DFT results

crystal & symmetry & theory & result \\
\hline
Ta2W4Mo & R-3m & HSE & unit cell volume (hexagonal axes) 341.9 Å³; number of formula units Z 3; volume per atom 16.28 Å³ \\
W2MoVTe8 & P3m1 & rev-vdW-DF2 & unit cell volume (12 atoms) 303.8 Å³ \\
Fe2Te & C2/m & PET-OMat-S (machine-learned potential) & unit cell volume 405.1 Å³; number of atoms in the cell 24; volume per atom 16.88 Å³ \\
Na2Pb3US6 & C2/m & r2SCAN+rVV10 & unit cell volume 591.4 Å³; number of atoms in the cell 24 \\
SnGeSi10 & Pm & r²SCAN & unit cell volume (12 atoms) 256.0 Å³ \\
digallium tetrabromide (GaBr2) & P-3m1 & DFT-LDA & unit cell volume 75.00 Å³; number of atoms in the cell 3 \\
ScGeNbO6 & P42nm & r²SCAN & unit cell volume (Z = 2) 197.8 Å³; volume per atom 10.99 Å³ \\
ScMoB4 & Cmmm & r²SCAN & unit cell volume (Z = 4) 236.9 Å³ \\
Ag2TlVO4 & Pmn21 & PBE+U & unit cell volume 265.3 Å³; number of formula units Z 2; volume per atom 16.58 Å³ \\
Tc3Ir & P63/mmc & r²SCAN & unit cell volume 113.1 Å³; number of formula units Z 2; volume per atom 14.14 Å³ \\
Tl6SePo2 & C2/m & GGA-PBEsol & unit cell volume (Z = 2) 634.2 Å³; volume per atom 35.23 Å³ \\
V11Mn & Immm & PET-OMat-S (machine-learned potential) & unit cell volume (Z = 2) 315.4 Å³ \\